Calculated properties

Q: What does r2SCAN+rVV10 give for NpSnBr₆ [C2/m, #12]?
A: The E above hull is 57 meV/atom, the cohesion energy is 3.47 eV/atom, the mass density is 4.98 g/cm^3 and the energy of formation including the spin-orbit interaction is -1.299 eV/atom.

Q: What does r2SCAN+rVV10 give for CaPuBr6 [R-3]?
A: The E above hull is 21 meV/atom, the cohesion energy is 3.68 eV/atom, the mass density is 4.82 g/cm^3 and the energy of formation including the spin-orbit interaction is -1.844 eV/atom.

Q: What does r²SCAN give for Ag₂GaSbS₄ [Pmn2₁, #31]?
A: The E above hull is 62 meV/atom, the cohesion energy is 3.25 eV/atom, the mass density is 4.80 g/cm^3 and the energy of formation including the spin-orbit interaction is -0.383 eV/atom.

Task: estimate the r2SCAN+rVV10 result for K2ScNpS4 [P2/m].
Answer: E above hull 22 meV/atom, cohesion energy 4.89 eV/atom, mass density 4.08 g/cm^3 and energy of formation including the spin-orbit interaction -1.936 eV/atom

Task: estimate the r2SCAN+rVV10 result for NaTlCd2Br6 [C2/c].
Answer: E above hull 99 meV/atom, cohesion energy 2.60 eV/atom, mass density 4.48 g/cm^3 and energy of formation including the spin-orbit interaction -1.072 eV/atom

Q: What does r2SCAN+rVV10 give for Rb4Ce3PuTe8 [R-3m]?
A: The E above hull is 0.0 meV/atom, the cohesion energy is 4.12 eV/atom and the mass density is 5.33 g/cm^3.

Task: estimate the r2SCAN+rVV10 result for CsSrBr₃ [Pnma, #62].
Answer: E above hull 19 meV/atom, cohesion energy 3.72 eV/atom and mass density 3.84 g/cm^3

Q: What does r²SCAN give for Cs₃NbF₆ [P-1, #2]?
A: The E above hull is 40 meV/atom, the cohesion energy is 4.41 eV/atom and the mass density is 4.49 g/cm^3.